We ran r2SCANh on Zn$_{2}$Al$_{2}$S$_{5}$ (No. 4) and found that its net magnetic moment is 0.00 μB/formula unit. When Ca2Ge3O8 (C2/m) is calculated with DFT (r2SCAN), the net magnetic moment is 0.00 μB/formula unit.